{"formula": "Hf₃LiN₄", "sg": "Pm3̄m", "case": "start: PBEsol", "xc": "G0W0 from PBEsol", "lifetime of electrons at 2 eV by G0W0 from PBEsol [fs]": 7.5, "inelastic mean free path of electrons at 2 eV by G0W0 from PBEsol [nm]": 7.6, "lifetime of holes at 2 eV by G0W0 from PBEsol [fs]": 11.0, "inelastic mean free path of holes at 2 eV by G0W0 from PBEsol [nm]": 4.5, "inelastic mean free path of electrons at 5 eV by G0W0 from PBEsol [nm]": 1.5}
{"formula": "GeSiZr", "sg": "Cmcm", "case": "start: PBEsol", "xc": "G0W0 from PBEsol", "lifetime of electrons at 2 eV by G0W0 from PBEsol [fs]": 13.1, "inelastic mean free path of electrons at 2 eV by G0W0 from PBEsol [nm]": 7.1, "lifetime of holes at 2 eV by G0W0 from PBEsol [fs]": 17.7, "inelastic mean free path of holes at 2 eV by G0W0 from PBEsol [nm]": 7.4, "inelastic mean free path of electrons at 5 eV by G0W0 from PBEsol [nm]": 1.2}